First-principles data

At the DFT-r2SCAN level, In₆O (space group R3̄m) (remark: doubtful) shows a density of states N(E) averaged over approximately EF ± 0.4 eV of 0.255 states/eV per atom.